Fm-3m Na2O(111) on R-3m GeSb2Te4(0001); r2SCAN+rVV10; work of separation 0.329 J/m²; shortest distance across 3.08 Å; interface dipole -1.48 eV
CuPd2F11 (Ibam); r2SCAN+rVV10; calculated layer band gap 0.11 eV
BaMg2P2 (No. 164), Ho_Ba center, in the growth that favours it most; r2SCAN+rVV10 with HSE06 band edges; formation energy with Fermi level in mid gap 0.38 eV
Na2O8PTmW (No. 73); DFT (r2SCAN) (remark: 4f levels left out); energy above hull 22 meV/atom; density 5.08 g/cm³; formation energy with spin-orbit coupling -2.772 eV/atom
As4CdIn4Se (No. 160); r2SCAN+rVV10; field gradient Vzz (Cd) -7.81 ×10²¹ V/m²; field gradient's asymmetry (Cd) 0.00; field gradient Vzz (Se) 9.18 ×10²¹ V/m²; field gradient's asymmetry (Se) 0.00
Mg3Ru2PtSn3 (P-62m); DFT (r2SCAN); elastic constant (C11) 213 GPa; elastic constant (C12) 85.2 GPa; elastic constant (C13) 81.4 GPa; elastic constant (C33) 150 GPa; elastic constant (C44) 44.8 GPa
Bi2LiO6Ru (No. 146); HISS (remark: not the ground state; doubtful); calculated band gap 2.32 eV
In6S7 (No. 11), V_S center, site 2e at 0.24 0.25 0.23, in the growth that favours it most; r2SCAN with HSE06 band edges (remark: further charges may be stable); formation energy with Fermi level at valence band top (charge +2) 0.95 eV; formation energy with Fermi level at valence band top (charge +1) 1.53 eV; formation energy with Fermi level at valence band top (charge 0) 1.29 eV; formation energy with Fermi level at valence band top (charge -2) 2.69 eV